compound, symmetry, theory, unit-cell volume (30 atoms) [Å³], volume per atom [Å³]
Cs3 F9 Mn1 Zn2, P63/mmc, PBE+U, 509.1, 16.97